First-principles data

DFT (r2SCAN) gives KSrCO₃F in P6̄m2, #187 a unit cell volume (Z = 1) of 112.2 Å³ and a volume per atom of 16.04 Å³.

DFT (r2SCAN) predicts that Lu2CrO6 in P42/nnm has a unit-cell volume of 230.6 Å³ and a number of formula units Z of 2.

PET-MAD-S 1.6 (machine-learned potential) predicts that Pd₇Cd in Fm3̄m, #225 has a unit-cell volume (Z = 4) of 490.7 Å³.

DFT (PBEsol) predicts that Hf2TaIn in P4/mmm has a cell volume V (Z = 1) of 81.09 Å³.

SevenNet-l3i5 (machine-learned potential) predicts that ordered ScAs₀.₅Sb₀.₅ in R3̄m, #166 has a volume of the conventional unit cell (hexagonal axes, 12 atoms) of 275.5 Å³ and a volume per atom of 22.96 Å³.

PET-OMAD-S (machine-learned potential) gives La₄SbP₂Se in P2/m, #10 a volume of the unit cell (Z = 1) of 230.5 Å³.

DFT (PBE) predicts that cerussite (lead carbonate) has a volume of the unit cell of 282.6 Å³ and a number of formula units Z of 4.

DFT (r2SCAN) gives HfTa3Si2Ge2 in Pm a unit-cell volume of 130.1 Å³, a number of atoms in the cell of 8 and a volume per atom of 16.26 Å³.